Simulation summary

1. In₂Te (space group P3̄m1): r2SCAN meta-GGA magnetic moment per formula unit 0.00 μB
2. iron monoantimonide (space group Cmcm): r2SCAN meta-GGA net magnetic moment 0.00 μB per formula unit